Na2CoU2(C2O4)6·4H2O in P-1 by r2SCAN+U => volume 11 Å³ per atom